- C3H3BrO2 (Cmc21), at 2 GPa: HSE06+D3 calculated smallest valence-to-conduction band gap at the same k-point 4.080 eV, median energy of optical transitions 10.45 eV
- scheelite WCaO4: GGA-PBEsol calculated smallest valence-to-conduction band gap at the same k-point 3.995 eV
- Ga5N2P2As (Imm2): evGW@r2SCAN calculated smallest valence-to-conduction band gap at the same k-point 1.586 eV
- AlGa3NAs3 (Pmm2): evGW@r2SCAN calculated smallest valence-to-conduction band gap at the same k-point 0.917 eV
- zinc-blende BeSe (F-43m): HSE calculated smallest valence-to-conduction band gap at the same k-point 5.504 eV; vs measured: smallest direct gap = 5.5 eV (zincblende, direct gap at zone centre)
- AuCuIn2Te4 (I-42m): HSE calculated smallest valence-to-conduction band gap at the same k-point 0.442 eV, hole effective mass (harmonic mean over directions) 0.111 m_0
- Si (C2/m): rSCAN calculated smallest valence-to-conduction band gap at the same k-point 0.671 eV; vs measured: Si (diamond, Fd-3m): smallest direct gap = 3.4 eV (approximate)
- Sc4Se3SCl4 (Fmm2), -1% biaxial strain in the (001) plane: LAK calculated smallest valence-to-conduction band gap at the same k-point 1.976 eV
- Sr2SI2 (R-3m): HSE06+D3 calculated smallest valence-to-conduction band gap at the same k-point 4.475 eV, polycrystalline shear modulus in the Voigt-Reuss-Hill approximation 8.44 GPa, VRH-averaged elastic modulus E 21.29 GPa, elastic tensor component C11 42.55 GPa, elastic tensor component C12 10.73 GPa, elastic tensor component C13 6.36 GPa
- rhombohedral BiBaO3: r²SCAN calculated smallest valence-to-conduction band gap at the same k-point 1.322 eV
- Ca5MgS6 (C2/m), (010) surface, 17.7 Å film: HSE calculated smallest valence-to-conduction band gap at the same k-point 3.359 eV
- IrTaO4 (I41md): HSE calculated smallest valence-to-conduction band gap at the same k-point 2.503 eV, hole effective mass (harmonic mean over directions) 1.212 m_0, polycrystalline shear modulus in the Voigt-Reuss-Hill approximation 96.40 GPa, VRH-averaged elastic modulus E 258.6 GPa, elastic tensor component C11 571.5 GPa, elastic tensor component C12 33.55 GPa
- TaAuF6 (P42/mcm): vdW-DF calculated smallest valence-to-conduction band gap at the same k-point 1.990 eV
- Ga4In2Te5Se (Cm): OFR2 calculated smallest valence-to-conduction band gap at the same k-point 1.024 eV
- PtSnZrS6 (P3m1): HSE06+D3(BJ) calculated smallest valence-to-conduction band gap at the same k-point 1.914 eV
- HgCd4SeTe4 (I-4): r²SCAN calculated smallest valence-to-conduction band gap at the same k-point 0.774 eV